When C38H32Cl4Si2 [P-1] is calculated with r2SCAN+rVV10, the occupation n_3p per Si atom is 1.9, the occupation n_2p per C atom is 3.1, the occupation n_1s per H atom is 0.7, the hydrogen 1s band centre (filled states only, valence band top at zero) is -5.34 eV, the occupation n_3p per Cl atom is 5.1 and the chlorine 3p band centre (filled states only, valence band top at zero) is -3.05 eV.
We ran r2SCAN+U+rVV10 on Cr2XeF10 [P-1] and found that its occupation n_3d per Cr atom is 3.7, its chromium 3d band centre (filled states only, valence band top at zero) is -3.54 eV, its occupation n_5p per Xe atom is 4.6, its xenon 5p band centre (filled states only, valence band top at zero) is -2.64 eV, its occupation n_2p per F atom is 5.5 and its fluorine 2p band centre (filled states only, valence band top at zero) is -3.48 eV.
We ran r2SCAN+U on Rb2Cr2O(AsO4)2 [Pnma] and found that its occupation n_4p per As atom is 1.2, its arsenic 4p band centre (filled states only, valence band top at zero) is -5.77 eV, its occupation n_2p per O atom is 5.0 and its oxygen 2p band centre (filled states only, valence band top at zero) is -3.54 eV.
When Sc4CoPt2Zn [R-3m] is calculated with r2SCAN, the occupation n_3d per Zn atom is 9.9 and the Zn 3d-band center vs. EF (occupied states) is -7.52 eV.